Mg2CrNb2O8 (C2/c) by r²SCAN => cell volume (Z = 4) 570.4 Å³